First-principles data

formula, space group, method, result
La2Pt4BiSb3, P-4m2, r2SCAN meta-GGA, average atomic basin volume of lanthanum from Bader analysis 23.3 Å3; average atomic basin volume of platinum from Bader analysis 24.7 Å3; average atomic basin volume of bismuth from Bader analysis 23.5 Å3; average atomic basin volume of antimony from Bader analysis 22.1 Å3
Ba3GaAs3, Pnma, r2SCAN+rVV10, average atomic basin volume of barium from Bader analysis 29.1 Å3; average atomic basin volume of gallium from Bader analysis 18.8 Å3; average atomic basin volume of arsenic from Bader analysis 39.0 Å3
YNiZn, Pnma, r2SCAN meta-GGA, average atomic basin volume of yttrium from Bader analysis 15.6 Å3; average atomic basin volume of nickel from Bader analysis 19.5 Å3; average atomic basin volume of zinc from Bader analysis 17.6 Å3
Ru3RhAl4, I4/mmm, r2SCAN meta-GGA, average atomic basin volume of ruthenium from Bader analysis 21.7 Å3; average atomic basin volume of rhodium from Bader analysis 21.1 Å3; average atomic basin volume of aluminum from Bader analysis 4.9 Å3